Calculated properties

MgNb4O10 in P1 | DFT-r2SCAN | energy separation ΔE to the next valence band: 2.70 eV
BiP2O7 in P21/c | DFT-r2SCAN | density of states at the Fermi energy: 0.20 per eV per atom
Rb2AgZnF6 in I4/mmm | DFT-r2SCAN | conduction-band effective mass: 3.70 m_0
Ta2Ni4Zn3 in P-3m1 | DFT-r2SCAN | L* (CIELAB colour): 77 | CIE 1976 a* coordinate: 1 | b* value: 1 | CIELAB chroma: 2
trigonal MgBr2 (0001)/monoclinic Gd3BiO3 (001) junction | r²SCAN+rVV10 | ideal work of separation (W_sep): 0.321 J m⁻² | shortest interfacial contact distance: 3.17 Å | interfacial dipole: -0.148 eV
Lu(OH)2Br in P21/m | r²SCAN+rVV10 | electron effective mass at 6° from [101]: 0.84 m_0 | electron effective mass along b: 0.92 m_0 | electron effective mass at 13° from [10−1]: 2.5 m_0
VHgBr4 in C2/m | DFT (LDA) (remark: not the ground state) | magnetic moment: 0.48 μB/atom
Ti2N2S in P63/mmc, (10-11) surface, ending in N over TiNS | DFT-r2SCAN | directionally averaged tensile surface stress: 0.5 N/m
AlNb(PO4)2(SO4) in Cc | DFT-HSE06 | theoretical smallest direct gap: 4.36 eV | theoretical band-gap energy (incl. SOC): 4.35 eV
BaNb3S6 in P63/mcm | DFT-r2SCAN | L* (CIELAB colour): 65 | CIE 1976 a* coordinate: -3 | b* value: -3 | CIELAB chroma: 4
amorphous B0.549C0.451:H (18 at.% H, 2.397 g/cm3) | r²SCAN+rVV10 (remark: a learned potential made the glass; the glass is under strong stress) | Cahill-Pohl lower limit to the thermal conductivity at room temperature: 2.0 W m-1 K-1 | Cahill–Pohl κ_min(T → ∞): 4.4 W m-1 K-1 | longitudinal speed of sound: 12.7 km/s | transverse sound speed cT: 7.39 km/s
FrCl3 in Pnma | r²SCAN+rVV10 | V/N: 34.2 Å³ per atom
CaTiGeO5 in C2/c | HSE06+D3 | ΔHf: -2.78 eV per atom
K3B6O10Br in R3m, on the r2SCAN structure | G0W0 from PBE | theoretical smallest direct gap: 8.33 eV
Ag2CdSiO4 in I-4, conduction-band electrons | r²SCAN with spin–orbit coupling (remark: The undoped crystal's own electrons and holes change the coefficient by 10 μV/K or more up to 10¹⁹ per cm³ at 600 K and up to 10¹⁹ at 900 K, and the second set's often at heavier doping and lower temperature too. Those values hang on the gap, and on giving electrons and holes the same relaxation time. r2SCAN usually makes a gap too narrow. HSE06 gives these bands a gap of 1.24 eV) | peak thermoelectric power factor per relaxation time at room temperature: 2.4 ×10¹⁰ W/(m K² s) | peak thermoelectric power factor per relaxation time at 600 K: 6.6 ×10¹⁰ W/(m K² s) | peak thermoelectric power factor per relaxation time at 900 K: 12 ×10¹⁰ W/(m K² s)
K2YBiTe4 in P2/m | r²SCAN+rVV10 shifted to the HSE06 gap | refractive index at 589 nm approximately along c*: 3.00 | real part of the refractive index at 589 nm with the electric field 5° off the a axis: 3.61 | refractive index at 589 nm for light polarized along b: 3.69
LaZrSb in P4/nmm | r²SCAN+rVV10 | imaginary part of the dielectric constant due to interband transitions at 3 eV: 12 | imaginary part of the dielectric constant due to interband transitions at 5 eV: 7.9
Pb2InGaS5 in Cmc21 | DFT-r2SCAN | energy above the convex hull: 3 meV per atom | cohesive energy (E_coh): 3.60 eV per atom | mass per unit volume: 5.95 g cm⁻³ | formation energy per atom including spin-orbit coupling: -0.698 eV per atom
largely disordered SrTi on amorphous ZrO2 | r²SCAN with HSE06 band edges (remark: a learned potential made the glass; doubtful) | p-type Schottky barrier height: 4.383 eV
MnFe2O4(11-1) in Pm | r²SCAN+U | surface energy σ: 1.38 J m⁻²
theta-Fe4Al13 in C2/m | MS2 | spin magnetic moment of Fe: 0.91 μ_B
ZrNiGe in Pnma, conduction-band electrons | HSE06 with spin–orbit coupling | thermoelectric power (TEP) at 900 K with doping of 1e+18 per cubic centimetre: -38 uV/K | thermoelectric power (TEP) at 900 K with doping of 1e+19 per cubic centimetre: -38 uV/K | thermoelectric power (TEP) at 900 K with doping of 1e+20 per cubic centimetre: -45 uV/K | thermoelectric power (TEP) at 900 K with doping of 1e+21 per cubic centimetre: -83 uV/K
Cs2YScS4 in P-3m1 | DFT (LDA) (remark: doubtful: it includes the strain energy of another functional's geometry) | ΔHf: -1.93 eV per atom
Ti4GaC3 in P63/mmc | linear response in r²SCAN | electron-phonon coupling strength: 0.20